We ran r2SCAN+rVV10 on Zr2PtPd [#65] and found that its unit-cell volume (8 atoms) is 146.4 Å³.
We ran PBEsol on PbZn3Te4 [#160] and found that its unit-cell volume (hexagonal axes) is 756.5 Å³ and its number of atoms in the cell is 24.
When ErScAuGa [#216] is calculated with PET-OMat-S (machine-learned potential), the unit-cell volume (16 atoms) is 340.1 Å³ and the volume per atom is 21.26 Å³.
We ran PET-OMat-S (machine-learned potential) on Na2CdSTe [#8] and found that its unit-cell volume is 271.5 Å³ and its number of formula units Z is 2.
When TlFeVS3 [#11] is calculated with r²SCAN, the unit-cell volume is 251.9 Å³ and the number of formula units Z is 2.
We ran r²SCAN on MgHg4SSe4 [#160] and found that its unit-cell volume (hexagonal axes) is 847.3 Å³ and its number of formula units Z is 3.
When hexagonal close-packed Na is calculated with PBEsol, the unit-cell volume is 72.65 Å³, the number of atoms in the cell is 2 and the volume per atom is 36.33 Å³.
We ran LDA on rock salt ZnS [#225] and found that its unit-cell volume is 121.8 Å³, its number of atoms in the cell is 8 and its volume per atom is 15.23 Å³.
We ran PBEsol on Ti3Co3Ge2Si [#174] and found that its unit-cell volume is 117.8 Å³ and its number of formula units Z is 1.
We ran r²SCAN on Rh2ZnB [#63] and found that its unit-cell volume is 189.1 Å³ and its number of formula units Z is 4.
When Ti2V [#63] is calculated with PBEsol, the unit-cell volume (Z = 4) is 184.3 Å³.
We ran PBEsol on SrLaAgSSe2 [Cmcm] and found that its unit-cell volume (24 atoms) is 605.8 Å³.